Y3Mg2RhIr2Sn [#38] / r2SCAN meta-GGA / absorption of a small sphere in water (400 to 700 nm) 15 μm²/μm³ / absorption of a small sphere in water (700 to 1350 nm) 5.4 μm²/μm³